Calculated properties

CoCu7 (P-6m2)
functional: r2SCAN
volume of the conventional unit cell: 91.81 Å³
number of formula units Z: 1

In6Al3GaP10 (C2)
functional: HSE06
unit cell volume: 937.5 Å³
number of formula units Z: 2

HfSc5N4 (C2/m, no. 12)
functional: r2SCAN
cell volume V: 279.6 Å³
number of atoms in the cell: 20

Hf4Cs8AsF21 (P3m1, no. 156)
functional: PBE0
unit cell volume (Z = 1): 757.5 Å³

NbHf (Pm-3m, no. 221)
functional: r2SCAN
cell volume V (Z = 1): 40.68 Å³
volume per atom: 20.34 Å³

Ni3V2O8 (Cmce)
functional: B3LYP
unit-cell volume: 571.5 Å³
number of formula units Z: 4
volume per atom: 10.99 Å³

L12 ScGa3 (Pm-3m)
functional: r2SCAN
cell volume V (4 atoms): 67.56 Å³

GaInAg2 (P4/mmm, no. 123)
functional: SevenNet-0 (machine-learned potential)
remark: doubtful: it relaxed to a cell whose proportions differ from the given one's by over 8%
unit cell volume: 77.65 Å³
number of formula units Z: 1
volume per atom: 19.41 Å³

Mo3ReS8 (Imm2, no. 44)
functional: PBE+D3(BJ)
cell volume: 411.5 Å³
number of atoms in the cell: 24

ThDyAsS2 (Pnma, no. 62)
functional: r2SCAN
conventional cell volume (20 atoms): 473.8 Å³

ordered ZnS0.5Te0.5 (R3m, no. 160)
functional: PBEsol
unit cell volume (hexagonal axes, 12 atoms): 281.2 Å³

InGaBi2S2 (Cm)
functional: LDA
volume of the unit cell: 322.7 Å³
number of formula units Z: 2

GaNi4Sb3 (Pmm2, no. 25)
functional: r2SCAN
unit cell volume (8 atoms): 130.3 Å³

Hf2LaNaO6 (P4/mmm, no. 123)
functional: PBEsol
cell volume V: 133.1 Å³
number of atoms in the cell: 10

Mo2ReS5Te (Cm, no. 8)
functional: BEEF-vdW
volume of the unit cell: 366.9 Å³
number of formula units Z: 2

SnTi2NbO8 (Imm2, no. 44)
functional: PBE
unit cell volume (Z = 2): 277.9 Å³

AsNO (Cc, no. 9)
functional: SCAN+rVV10
unit cell volume: 176.0 Å³
number of formula units Z: 4

Sn2HfSiO8 (Pmmm, no. 47)
functional: r2SCAN
unit cell volume (Z = 1): 134.5 Å³
volume per atom: 11.21 Å³

Sn4Pd2CaSrSi2 (C2, no. 5)
functional: HSEsol
unit-cell volume: 453.9 Å³
number of atoms in the cell: 20

Ta4PdPt5 (Amm2)
functional: r2SCAN+SOC
cell volume: 318.7 Å³
number of formula units Z: 2
volume per atom: 15.94 Å³

Ba3BN3 (P4/mmm, no. 123)
functional: r2SCAN
cell volume (Z = 1): 147.7 Å³

AlSc2As3 (P-6m2, no. 187)
functional: PBE
unit cell volume (Z = 1): 122.6 Å³
volume per atom: 20.44 Å³

LiInO (P4/mmm, no. 123)
functional: PW91
volume of the unit cell (3 atoms): 42.13 Å³

NiCoTi2 (I4/mmm, no. 139)
functional: r2SCAN
conventional cell volume (Z = 4): 210.6 Å³

InSc3La4O12 (P-1, no. 2)
functional: MACE-MPA-0+D3(BJ) (machine-learned potential)
unit cell volume (Z = 1): 269.5 Å³

ZrTi5Sn2 (Pmm2)
functional: r2SCAN
volume of the unit cell (8 atoms): 149.9 Å³
volume per atom: 18.74 Å³

CoRh (Pm-3m, no. 221)
functional: PET-OMat-S (machine-learned potential)
conventional cell volume: 26.10 Å³
number of formula units Z: 1

Sn2S3Te (R-3m)
functional: PET-OMAD-S (machine-learned potential)
unit cell volume (hexagonal axes): 904.3 Å³
number of formula units Z: 6

Sn3CrLa5 (P6_3/mcm, no. 193)
functional: PBE
unit cell volume: 566.3 Å³
number of formula units Z: 2

Ir4ZrGd (F-43m, no. 216)
functional: r2SCAN
volume of the conventional unit cell: 417.6 Å³
number of atoms in the cell: 24

GaInPt2 (P-6m2, no. 187)
functional: r2SCAN
unit-cell volume: 74.60 Å³
number of formula units Z: 1
volume per atom: 18.65 Å³

Ge3SiO8 (R-3, no. 148)
functional: PBEsol
volume of the unit cell (hexagonal axes): 302.5 Å³
number of formula units Z: 3